Calculated properties

According to r²SCAN+rVV10 and r²SCAN, Bi₂GeSe₄ (R3̄m) has a strongest infrared line of 8 cm-1, a strongest infrared line's intensity of 3913 km/mol, a total infrared intensity of 4868 km/mol and a highest polar longitudinal frequency of 186 cm-1.
According to r²SCAN, Ag₃SnP₇ (P2₁/m) has a strongest infrared line of 169 cm-1, a strongest infrared line's intensity of 77.2 km/mol, a total infrared intensity of 490 km/mol and a highest polar longitudinal frequency of 466 cm-1.
At the r²SCAN+U and HSE06 level, MnFe3Te4 (Cm) shows a strongest infrared line of 183 cm-1, a strongest infrared line's intensity of 183 km/mol, a total infrared intensity of 806 km/mol and a highest polar longitudinal frequency of 222 cm-1.
At the r²SCAN+U and HSE06 level, CrGeMoO₆ (P4₂nm) shows a strongest infrared line of 449 cm-1, a strongest infrared line's intensity of 3209 km/mol, a total infrared intensity of 11497 km/mol and a highest polar longitudinal frequency of 807 cm-1.
At the r²SCAN level, LiInP2O7 (P21) shows a strongest infrared line of 1127 cm-1, a strongest infrared line's intensity of 1316 km/mol, a total infrared intensity of 7695 km/mol and a highest polar longitudinal frequency of 1247 cm-1.
At the r²SCAN+U and HSE06 level, SmCu₃Fe₄O₁₂ (Im3̄) shows a strongest infrared line of 490 cm-1, a strongest infrared line's intensity of 11507 km/mol, a total infrared intensity of 19351 km/mol and a highest polar longitudinal frequency of 652 cm-1.
According to r²SCAN, InAlN₂ (I4̄2d) has a strongest infrared line of 589 cm-1, a strongest infrared line's intensity of 1586 km/mol, a total infrared intensity of 3946 km/mol and a highest polar longitudinal frequency of 795 cm-1.
At the r²SCAN level, LiNbF₆ (R3̄) shows a strongest infrared line of 597 cm-1, a strongest infrared line's intensity of 1070 km/mol, a total infrared intensity of 3080 km/mol and a highest polar longitudinal frequency of 716 cm-1.
According to r²SCAN, Na2SrV4O12 (P4/nbm) has a strongest infrared line of 791 cm-1, a strongest infrared line's intensity of 7577 km/mol, a total infrared intensity of 13791 km/mol and a highest polar longitudinal frequency of 1014 cm-1.
According to r²SCAN, Tb2Te4O11 (C2/c) has a strongest infrared line of 559 cm-1, a strongest infrared line's intensity of 1832 km/mol, a total infrared intensity of 14679 km/mol and a highest polar longitudinal frequency of 817 cm-1.
At the r²SCAN level, AgCuIn2Sn2S8 (Imm2) shows a strongest infrared line of 215 cm-1, a strongest infrared line's intensity of 1432 km/mol, a total infrared intensity of 4530 km/mol and a highest polar longitudinal frequency of 372 cm-1.
According to PBEsol+U, Ca₂CuO₂F₂ (I4/mmm) has a strongest infrared line of 602 cm-1, a strongest infrared line's intensity of 1340 km/mol, a total infrared intensity of 3409 km/mol and a highest polar longitudinal frequency of 659 cm-1.
According to r²SCAN+rVV10 and r²SCAN, MgGaAlTe₂Se₂ (C2) has a strongest infrared line of 259 cm-1, a strongest infrared line's intensity of 366 km/mol, a total infrared intensity of 1903 km/mol and a highest polar longitudinal frequency of 374 cm-1.
According to r²SCAN, LaAg3S3 (R-3) has a strongest infrared line of 174 cm-1, a strongest infrared line's intensity of 915 km/mol, a total infrared intensity of 2375 km/mol and a highest polar longitudinal frequency of 289 cm-1.
According to r²SCAN+U and HSE06, CrSnO₄ (P2₁/c) has a strongest infrared line of 466 cm-1, a strongest infrared line's intensity of 1155 km/mol, a total infrared intensity of 8687 km/mol and a highest polar longitudinal frequency of 807 cm-1.
At the r²SCAN level, Ca₇Mg₂N₆ (C2/m) shows a strongest infrared line of 364 cm-1, a strongest infrared line's intensity of 2841 km/mol, a total infrared intensity of 13881 km/mol and a highest polar longitudinal frequency of 569 cm-1.
According to r²SCAN+U and HSE06, Sr₂Mn(BO₃)₂ (C2/m) has a strongest infrared line of 1258 cm-1, a strongest infrared line's intensity of 2580 km/mol, a total infrared intensity of 7904 km/mol and a highest polar longitudinal frequency of 1384 cm-1.
At the r²SCAN level, Ca₄GeN₄ (P1̄) shows a strongest infrared line of 400 cm-1, a strongest infrared line's intensity of 1091 km/mol, a total infrared intensity of 9357 km/mol and a highest polar longitudinal frequency of 692 cm-1.
According to r²SCAN+U and HSE06, Ca2CrVO6 (P21/c) has a strongest infrared line of 270 cm-1, a strongest infrared line's intensity of 3844 km/mol, a total infrared intensity of 18425 km/mol and a highest polar longitudinal frequency of 794 cm-1.
According to r²SCAN, Y₃CuGeS₇ (P6₃) has a strongest infrared line of 247 cm-1, a strongest infrared line's intensity of 2156 km/mol, a total infrared intensity of 5092 km/mol and a highest polar longitudinal frequency of 436 cm-1.
At the r²SCAN+rVV10 and r²SCAN level, Li₂TeO₃ (C2/c) shows a strongest infrared line of 716 cm-1, a strongest infrared line's intensity of 606 km/mol, a total infrared intensity of 2988 km/mol and a highest polar longitudinal frequency of 817 cm-1.
At the r²SCAN+rVV10 and PBEsol+U level, Bi6MnTe10 (R-3m) shows a strongest infrared line of 71 cm-1, a strongest infrared line's intensity of 3985 km/mol, a total infrared intensity of 7532 km/mol and a highest polar longitudinal frequency of 156 cm-1.
According to r²SCAN+U and HSE06, HfMoO₄ (C2/m) has a strongest infrared line of 345 cm-1, a strongest infrared line's intensity of 2241 km/mol, a total infrared intensity of 8541 km/mol and a highest polar longitudinal frequency of 763 cm-1.
At the r²SCAN+rVV10 and r²SCAN level, Ba₃As₂P (P6̄2m) shows a strongest infrared line of 185 cm-1, a strongest infrared line's intensity of 381 km/mol, a total infrared intensity of 1251 km/mol and a highest polar longitudinal frequency of 210 cm-1.